First-principles data

Compound & Symmetry & Method & Result \\
\hline
Cd1 Ni2 Ta1 & P4/mmm & mBEEF & cell volume V (4 atoms) 58.69 Å³ \\
Co3 Fe3 Mn2 & Pmm2 & MEAM (force field) & cell volume V 93.21 Å³; number of atoms in the cell 8; volume per atom 11.65 Å³ \\
Fe1 N2 & Pnnm & r²SCAN & conventional cell volume (Z = 2) 45.10 Å³; volume per atom 7.517 Å³ \\
Bi2 Na1 Rb1 Se4 & C2 & PBEsol+D3(BJ) & unit cell volume 454.2 Å³; number of formula units Z 2 \\
Nb2 Se3 & P2$_{1}$/m & PET-MAD-S 1.6 (machine-learned potential) & volume of the unit cell 208.8 Å³; number of formula units Z 2 \\
Ag2ZnSnSe2S2 & P1 & r²SCAN+rVV10 & unit-cell volume 193.4 Å³; number of atoms in the cell 8; volume per atom 24.18 Å³ \\
Tl4TiSnF12 & P-3m1 & r²SCAN+rVV10 & unit cell volume 286.6 Å³; number of atoms in the cell 18 \\
S1 Zr2 & P6$_{3}$/mmc & PBEsol & unit cell volume (Z = 2) 118.4 Å³; volume per atom 19.74 Å³ \\
B4 Ti1 V1 & Immm & r²SCAN+SOC & unit cell volume 97.43 Å³; number of formula units Z 2; volume per atom 8.119 Å³ \\
Be2 Cd3 S3 Se2 & R3m & r²SCAN & volume of the conventional unit cell (hexagonal axes) 660.9 Å³; number of formula units Z 3 \\
ordered Hf$_{0.5}$Zr$_{0.5}$O$_{2}$ & P-4m2 & RPBE & cell volume V (6 atoms) 70.50 Å³ \\
S1 Si1 Ti1 & Pnma & r²SCAN & unit-cell volume 181.3 Å³; number of formula units Z 4; volume per atom 15.11 Å³ \\
Al3 B1 Sb4 & R3m & HSE06 & conventional cell volume (hexagonal axes) 635.9 Å³; number of formula units Z 3 \\
MnAlO3(OH) & Pmn21 & r²SCAN+U & unit cell volume (Z = 2) 112.0 Å³; volume per atom 8.000 Å³ \\
Ge1 O6 Si2 & C222 & PBEsol & cell volume (18 atoms) 263.6 Å³; volume per atom 14.65 Å³ \\
BaMn2O4 & Ama2 & r²SCAN+U+rVV10 & volume of the unit cell 362.9 Å³; number of formula units Z 4 \\
Ag6 Al1 Ca2 Ga3 & P-6m2 & r²SCAN & unit-cell volume 237.2 Å³; number of formula units Z 1; volume per atom 19.76 Å³ \\
Cu1 Ta1 & R-3m & PET-OMat-S (machine-learned potential) & volume of the conventional unit cell (hexagonal axes, Z = 3) 93.56 Å³ \\
Hg2 Mg4 Se1 Te5 & P3m1 & BEEF-vdW & unit cell volume 415.3 Å³; number of formula units Z 1; volume per atom 34.61 Å³ \\
B2 YMg & - & vdW-DF3-opt2 & conventional cell volume 53.52 Å³; number of atoms in the cell 2 \\
Co3 Pt2 Re3 & P-6m2 & MACE-MPA-0 (machine-learned potential) & cell volume (8 atoms) 108.1 Å³ \\
PTeS3 & P21/c & r²SCAN+rVV10 & unit cell volume (20 atoms) 530.2 Å³ \\
C11b WSi$_{2}$ & - & PBE & volume of the unit cell (6 atoms) 82.00 Å³; volume per atom 13.67 Å³ \\
Ag8RhV7F48 & R-3 & r²SCAN & unit-cell volume (hexagonal axes) 2665 Å³; number of atoms in the cell 192 \\
Fe1 Ni3 Zr8 & P422 & PBEsol & volume of the unit cell 212.5 Å³; number of formula units Z 1 \\
La3 Lu1 O6 & Cm & MACE-MPA-0 (machine-learned potential) & unit cell volume 316.4 Å³; number of formula units Z 2 \\
As1 Ga4 N2 P1 & Pmm2 & PBE & cell volume 132.0 Å³; number of atoms in the cell 8 \\
Cu1 Nb2 Ru1 & Cmmm & r²SCAN & cell volume 122.7 Å³; number of atoms in the cell 8; volume per atom 15.34 Å³ \\
Co1 F3 Li1 O3 S1 & P-1 & r²SCAN+U & unit cell volume (Z = 2) 226.8 Å³ \\
stannite Cu$_{2}$HgGeTe$_{4}$ & - & HSEsol & unit cell volume (16 atoms) 444.0 Å³; volume per atom 27.75 Å³ \\
Br2 Cl1 Cs3 H3 Rb3 & Cm & r²SCAN & unit cell volume (24 atoms) 880.0 Å³ \\
ordered TaAs$_{0.5}$P$_{0.5}$ & Imm2 & r²SCAN & unit-cell volume 132.3 Å³; number of atoms in the cell 8 \\